## TiIrGa5 (space group No. 123)
hybrid DFT (HSE06) results
volume of the unit cell (7 atoms): 113.5 Å³

## antiperovskite Ni3InN
DFT (r2SCAN) results
volume of the unit cell (Z = 1): 56.50 Å³

## MgHgSiTe4 (space group No. 82)
DFT (r2SCAN) results
cell volume V: 461.3 Å³
number of atoms in the cell: 14
volume per atom: 32.95 Å³

## cubic CaIn2S4
HSEsol results
unit cell volume (56 atoms): 1352 Å³

## WCrRuB2 (space group No. 58)
DFT (PBE) results
unit cell volume (20 atoms): 208.0 Å³
volume per atom: 10.40 Å³

## ordered Cd0.25Hg0.25Zn0.5Te (space group No. 8)
DFT-LDA results
conventional cell volume (16 atoms): 485.6 Å³
volume per atom: 30.35 Å³

## RuCu5 (space group No. 155)
PET-OMAD-S (machine-learned potential) results
cell volume V (hexagonal axes): 212.3 Å³
number of atoms in the cell: 18

## ordered PbZr0.5Ti0.5O3 (space group No. 107)
SevenNet-0 (machine-learned potential) results
unit cell volume (20 atoms): 284.8 Å³

## AlN (space group No. 216)
DFT-LDA results
cell volume: 82.37 Å³
number of atoms in the cell: 8
volume per atom: 10.30 Å³

## beta-GaSe
rev-vdW-DF2 results
cell volume (Z = 4): 200.2 Å³

## CrSi2-type WAl2 (space group P6222)
DFT (PBE) results
unit cell volume (Z = 3): 139.3 Å³
volume per atom: 15.48 Å³

## Hf2LiGa (space group No. 225)
vdW-DF3-opt2 results
unit cell volume: 279.1 Å³
number of formula units Z: 4

## Ga5P4Sb (space group No. 119)
PET-OMAD-S (machine-learned potential) results
volume of the conventional unit cell: 431.7 Å³
number of formula units Z: 2
volume per atom: 21.58 Å³

## Cu8Zn3Si (space group No. 1)
DFT (r2SCAN) results
unit-cell volume (Z = 1): 143.9 Å³

## TiRu5 (space group Cmmm)
PET-OMat-S (machine-learned potential) results
volume of the unit cell: 170.8 Å³
number of atoms in the cell: 12

## NbZr3C4 (space group Pmmm)
MACE-MPA-0 (machine-learned potential) results
unit cell volume: 101.7 Å³
number of formula units Z: 1